First-principles data

r²SCAN gives MgIn$_2$Sn (P4/mmm) a Fermi-level density of states g(E$_F$) in the presence of SOC of 0.46 per eV per atom.
r²SCAN gives U$_2$Ni$_3$PtSi$_4$ (P$\bar{4}$m2) a Fermi-level density of states g(E$_F$) in the presence of SOC of 0.67 per eV per atom.